Compound & Space group & Functional & Remark & Result \\
\hline
Sr5As3F & I4/mcm & r2SCAN+rVV10 & - & energy above the ground-state hull 0.0 meV per atom; atomization energy per atom 4.05 eV atom⁻¹; calculated density 4.45 g/cm^3 \\
CsErMnCl₆ & P312, no. 149 & r2SCAN+U+rVV10 & 4f levels left out & energy above the ground-state hull 37 meV per atom; calculated density 3.18 g/cm^3; total magnetization excluding 4f moments 5 μB per formula unit \\
LaPTe & Pnma, no. 62 & r2SCAN+rVV10 & - & energy above the ground-state hull 15 meV per atom; atomization energy per atom 4.90 eV atom⁻¹; calculated density 5.87 g/cm^3; spin-orbit-corrected formation energy per atom -1.469 eV atom⁻¹ \\
HfVF6 & Fm-3m & r2SCAN+U & - & energy above the ground-state hull 0.0 meV per atom; calculated density 4.22 g/cm^3; spin-orbit-corrected formation energy per atom -3.680 eV atom⁻¹ \\